First-principles data

| Crystal | Space group | Method | Remark | Result |
|---|---|---|---|---|
| TiWO5 | I4 | r2SCAN+U | - | unit-cell volume (112 atoms) 1457 Å³; volume per atom 13.01 Å³ |
| ordered AlAs₀.₈Sb₀.₂ | I4̄ | GFN1-xTB (tight binding) | - | unit-cell volume (20 atoms) 446.9 Å³ |
| MoPdBa₂Te₄ | P1 | r2SCAN | - | unit-cell volume (48 atoms) 1656 Å³ |
| WReS₃Se | P3m1 | PBE+D3(BJ) | - | unit-cell volume (Z = 1) 106.0 Å³ |
| NaYSSe | R3m | r2SCAN | - | unit-cell volume (hexagonal axes) 287.9 Å³; number of formula units Z 3 |
| SnSi11 | Pmm2 | PBEsol | - | unit-cell volume (12 atoms) 252.7 Å³ |
| MoReB₂ | Amm2 | SOGGA11 | - | unit-cell volume 83.11 Å³; number of formula units Z 2 |
| PdHfAs | P6̄2m | r2SCAN | - | unit-cell volume (Z = 3) 152.8 Å³ |
| Si₄CSn₂Ge | P4̄m2 | PET-MAD-S 1.6 (machine-learned potential) | - | unit-cell volume 165.3 Å³; number of atoms in the cell 8 |
| Cu₃ZnMg₂ | R3̄m | r2SCAN | - | unit-cell volume (hexagonal axes) 259.6 Å³; number of atoms in the cell 18 |
| cubic barium bismuthate | Fm3̄m | MACE-MPA-0 (machine-learned potential) | doubtful: this method may have relaxed the cell to another structure than the given one | unit-cell volume 692.6 Å³; number of atoms in the cell 40 |
| Al₄NSb₃ | P4̄m2 | LDA | - | unit-cell volume (Z = 1) 178.6 Å³; volume per atom 22.32 Å³ |
| NiCoSi₂ | Pmm2 | PET-OMat-S (machine-learned potential) | - | unit-cell volume 45.66 Å³; number of atoms in the cell 4 |
| Bi₂Pb₁₂Se₁₅ | I4/m | r2SCAN+rVV10 | - | unit-cell volume (Z = 2) 1709 Å³ |
| NbZrN₂ | P6̄m2 | r2SCAN | - | unit-cell volume 45.18 Å³; number of formula units Z 1 |
| La2FeCoSn2N2 | P-4m2 | PBEsol | - | unit-cell volume 141.9 Å³; number of formula units Z 1 |
| ZnN₂O₂F₄ | Pmmn | r2SCAN+rVV10 | - | unit-cell volume 208.8 Å³; number of atoms in the cell 18 |
| Co₆Ir | R3̄m | r2SCAN | - | unit-cell volume (hexagonal axes, 21 atoms) 243.9 Å³ |
| RuMgP₂ | R3m | LDA | - | unit-cell volume (hexagonal axes) 240.2 Å³; number of formula units Z 3 |
| NbLaSr₂O₆ | R3 | r2SCANh | - | unit-cell volume (hexagonal axes) 462.6 Å³; number of atoms in the cell 30 |
| CrCuTeO₆ | P4₂nm | r2SCAN+U | - | unit-cell volume 185.8 Å³; number of formula units Z 2; volume per atom 10.32 Å³ |
| Ni₂FeTa | I4/mmm | HSE06 | - | unit-cell volume (8 atoms) 101.4 Å³ |
| Co₄Mn₅VTi₂Ge₄ | P4̄2m | r2SCAN | - | unit-cell volume 191.8 Å³; number of formula units Z 1 |
| SnGe3Se4 | Pm | rev-vdW-DF2 | - | unit-cell volume (8 atoms) 196.3 Å³; volume per atom 24.54 Å³ |